Task: estimate the DFT-r2SCAN result for Fe₃BO₆ (Pnma, orthorhombic).
Answer: net magnetic moment 0.00 μB per formula unit

Q: What does DFT-r2SCAN give for ThBe2Ge2 (P4/nmm)?
A: The net moment per formula unit is 0.00 μB.

Q: What does DFT-r2SCAN give for CaAlSi (C2/m)?
A: The net magnetic moment is 0.00 μB per formula unit.

Q: What does DFT-PBE give for FeMnPdNi intermetallic (Pmmm, orthorhombic) (remark: another spin order may be lower)?
A: The total spin moment per formula unit is 7.52 μB.

Task: estimate the DFT-r2SCAN result for Zr₂B (zirconium boride) (R-3m, rhombohedral).
Answer: net moment 0.00 μB/formula unit

Q: What does HSE06+D3(BJ) give for iron tetrafluoride (I-42m, tetragonal) (remark: another spin order may be lower)?
A: The net magnetic moment per f.u. is 4.0 μ_B.

Q: What does DFT-r2SCAN give for TiAlBr2Cl4 (P-1) (remark: another spin order may be lower)?
A: The net magnetic moment is 1.00 μB per formula unit.

Task: estimate the PBEsol+SOC result for Mn2C (Pnnm).
Answer: total spin moment per formula unit 2.99 μB